| crystal | space group | case | method | result |
|---|---|---|---|---|
| LaRuRh2B (lanthanum ruthenium rhodium boride) | #123 | - | MACE-MPA-0 (machine-learned potential) | elastic constant C44 51.99 GPa; Poisson's ratio (Hill average) 0.331; longitudinal speed of sound in a polycrystal 4.910 km/s; transverse speed of sound in a polycrystal 2.470 km/s; elastic Debye temperature 329.8 K |
| C30H22Cl4CuN8O4 | #2 | - | r2SCAN+rVV10 | energy above hull 329 meV/atom; cohesive energy 5.05 eV/atom; density 1.76 g/cm³ |
| HgCdS2 (mercury cadmium sulfide) | #33 | at 300 K | r2SCAN+rVV10 | frequency below which heat is carried in 100 nm grains (50%) 46 cm-1; frequency below which heat is carried in 100 nm grains (90%) 106 cm-1 |
| Cd4Ge5HLiO15 | #2 | - | r2SCAN | electron effective mass 0.33 m_e |